With r2SCAN+U, we obtain for KMnF6 (P-1) a valence-band hole effective mass at an angle of 10° to c of 3.1 m_e, a m* of holes at 10° from the normal to (100) of 19 m_e and a hole mass 8° off the (010) normal of 23 m_e.
Calculations on Nd3CoGaS7 (P6_3, hexagonal) with r²SCAN yield a mh (∥ ab) of 16 m_e and a hole eff. mass (c direction) of 2.9 m_e.
Calculations on Ag2GeO2F2 (C2/m) with r²SCAN yield a hole effective mass at 8 degrees from the crystallographic a direction of 2.0 m_e, a mh* (8° from c*) of 6.9 m_e and a hole mass along the b-axis of 19 m_e.
With r²SCAN, we obtain for olivine-type NaErGeO4 a hole mass along the b-axis of 1.5 m_e and a hole eff. mass (c direction) of 5.0 m_e.
Calculations on AcScWO6 (P-31c) with r²SCAN yield a mh (∥ ab) of 1.4 m_e and a hole eff. mass (c direction) of 1.7 m_e.
With r2SCAN+rVV10, we obtain for AsI3 (arsenous iodide) (R-3, rhombohedral) a mh (∥ ab) of 1.7 m_e and a hole eff. mass (c direction) of 2.5 m_e.
Calculations on LaBN2 (P-1, triclinic) with r²SCAN yield a mh* (14° from c*) of 1.2 m_e, a hole effective mass mh* at 26° from [010] of 2.1 m_e and a m* of holes at 26° from the normal to (100) of 2.8 m_e.
Calculations on SrErNpO6 (P-31c, trigonal) with r²SCAN yield a mh (∥ ab) of 7.2 m_e and a hole eff. mass (c direction) of 3.2 m_e.
With r2SCAN+rVV10, we obtain for Hg3GeO2F6 (P-3m1, trigonal) a mh (∥ ab) of 3.2 m_e and a hole eff. mass (c direction) of 10 m_e.
With r²SCAN, we obtain for PdB2O4 (I-42d) a mh (∥ ab) of 4.5 m_e and a hole eff. mass (c direction) of 4.2 m_e.
Calculations on Cs2FeTiS4 (Fddd, orthorhombic) with r2SCAN+rVV10 yield an a-axis hole mass mh,a of 1.7 m_e and a hole mass along the b-axis of 49 m_e.
With r2SCAN+rVV10, we obtain for C7H17Cl3NOTa (P-1, triclinic) a hole mass 19° off the (010) normal of 3.2 m_e and a hole eff. mass (c direction) of 11 m_e.
With r2SCAN+U+rVV10, we obtain for ordered Ba0.5Ca0.5MnCl4 (P-3, trigonal) a mh (∥ ab) of 13 m_e.
With r2SCAN+U, we obtain for Lu2MnTiO6 (P2_1/c, monoclinic) an a-axis hole mass mh,a of 3.3 m_e and a hole mass along the b-axis of 45 m_e.
With r2SCAN+U, we obtain for NaYbMnO3 (Cmcm, orthorhombic) an a-axis hole mass mh,a of 4.9 m_e, a hole mass along the b-axis of 6.9 m_e and a hole eff. mass (c direction) of 7.3 m_e.
Calculations on Tl2ThSnS4 (P2/m, monoclinic) with r2SCAN+rVV10 yield a m*h (18° off [101]) of 0.24 m_e, a hole mass along the b-axis of 0.27 m_e and a m*h (14° off [10−1]) of 1.4 m_e.